| formula | space group | case | observed | functional | result |
|---|---|---|---|---|---|
| Al2GaP2N | Imm2 | - | - | DFT-r2SCAN | frequency of the lowest Γ-point optical mode (negative values denote imaginary frequencies) 117.8 cm-1; mean κ_lat (T = 300 K) 25.31 W/m-K; average κL at 300 K (isotopically pure) 25.68 W/m-K |
| Hf2ZrTe3H6 | Cm | - | - | DFT-PBEsol | frequency of the lowest Γ-point optical mode (negative values denote imaginary frequencies) 111.2 cm-1 |
| Al4SrO7 | C2/c | -2% axial strain in the [010] direction | unstrained Al4SrO7 (C2/c): refractive index 1.64 (at 589 nm, greatest principal value) | DFT-r2SCAN | frequency of the lowest Γ-point optical mode (negative values denote imaginary frequencies) 98.90 cm-1; mean electronic dielectric constant ε∞ 2.664; n_avg (long-wavelength limit, mean over directions) 1.632 |
| Pd2Ti | I4/mmm | +2% axial strain in the [100] direction | - | vdW-DF2 | frequency of the lowest Γ-point optical mode (negative values denote imaginary frequencies) 111.8 cm-1 |